Simulation summary

When triclinic CuO15V6 (P1) is calculated with r2SCAN+U, the elastic stiffness constant C45 is 0.5 GPa, the elastic stiffness constant C46 is -2.4 GPa and the elastic stiffness constant C56 is -4.8 GPa.